Computed values

At the r²SCAN+rVV10 level, ordered MgSnAs$_{0.5}$P$_{1.5}$ in C2, no. 5 shows a bulk-to-shear modulus ratio of 2.22, a longitudinal wave velocity of 5.16 km/s, a speed of sound (transverse waves) of 2.74 km/s, a mean acoustic wave velocity of 3.06 km/s, a Debye temperature T$_D$ of 310 K and a minimum phonon thermal conductivity of 0.69 W m⁻¹ K⁻¹.
At the r²SCAN+rVV10 level, NdYI$_3$ in C2/m, no. 12 shows a lattice contribution to the thermal conductivity along a at 300 K (Boltzmann transport, r2SCAN functional) of 0.69 W m⁻¹ K⁻¹, a lattice contribution to the thermal conductivity along b at 300 K (Boltzmann transport, r2SCAN meta-GGA) of 3.19 W m⁻¹ K⁻¹, a c-axis κ$_{lat}$ at 300 K from first-principles Boltzmann transport (r²SCAN) of 1.06 W m⁻¹ K⁻¹, a mean free path above which phonons carry half of the heat at 300 K (Boltzmann transport, r²SCAN) of 20.8 nm, a direction-averaged phonon thermal conductivity of the isotopically pure crystal at 300 K from the Boltzmann transport equation with r2SCAN of 1.87 W m⁻¹ K⁻¹ and a Γ$_{4ph}$/Γ$_{total}$ of heat-carrying phonons at 300 K (r2SCAN, BTE) of 5.7 %.
According to PET-OMat-S (machine-learned potential), MgIr$_2$Sn$_2$ in P$\bar{3}$m1, no. 164 ((11$\bar{2}$0)-plane biaxial strain: +1.5%) has a min. optical phonon freq. at Γ (imag. as negative) of 67.46 1/cm.
At the r2SCAN level, the (001) facet of Fe$_5$CoAl$_6$ in P2/m, no. 10 (terminated by 2 Al, with 2 Fe beneath) shows a work function of 4.7 eV.
According to r2SCAN, Co3Sb5As in P2/m has a calculated electronic band gap E$_g$ with SOC included of 0.00 eV.
According to r²SCAN+D3(BJ)-ATM, Hf$_8$Al$_2$C$_3$N$_3$ in P$\bar{3}$m1, no. 164 has a density of states within about 0.4 eV of the Fermi energy of 0.240 states/eV per atom.
At the r²SCAN+rVV10 level, the neutral point defect Vac$_{\mathrm{O}}$ in CsAuO in I4/mmm, no. 139 (under oxygen-rich conditions) shows an unrelaxed defect formation energy of 3.35 eV and a variation of the total magnetic moment of 0.0 μ_B.
At the r2SCAN level, BaNi$_2$Al$_3$ in Cmcm, no. 63 shows an intraband plasma frequency of 2.75 eV, a root-mean-square Fermi velocity of 3.39 ×10⁵ m/s, a ρλ of 24.1 ×10⁻¹⁶ Ω m², a lowest free-carrier plasma energy of 2.57 eV, a maximum Drude plasma frequency of 2.97 eV and a ρλ product along the best axis of 19.1 ×10⁻¹⁶ Ω m².